hexagonal GaBNSb (P-6m2) / r2SCAN+D3(BJ) / volume of the unit cell 75.85 Å³ / number of formula units Z 1
tetragonal ZrZn2Ge (P4/mmm) / PET-MAD-S 1.6 (machine-learned potential) / volume of the unit cell 65.53 Å³ / number of atoms in the cell 4
post-perovskite calcium iridate / DFT-r2SCAN / volume of the unit cell 226.0 Å³ / number of formula units Z 4
tetragonal Ni6CoSi7 (P4/mmm) / DFT-r2SCAN / volume of the unit cell (Z = 1) 152.0 Å³ / volume per atom 10.86 Å³
trigonal Sc2Ge2Se5 (P-3m1) / DFT (LDA) / volume of the unit cell (Z = 1) 199.5 Å³
hexagonal ThAgZn (P63/mmc) / DFT-r2SCAN / volume of the unit cell 132.5 Å³ / number of atoms in the cell 6
rhombohedral SnSb2Se2Te2 (R3m) / DFT (LDA) / volume of the unit cell (hexagonal axes) 606.8 Å³ / number of atoms in the cell 21
cubic Ga4SbP3 (P-43m) / DFT-PBEsol / volume of the unit cell 176.2 Å³ / number of formula units Z 1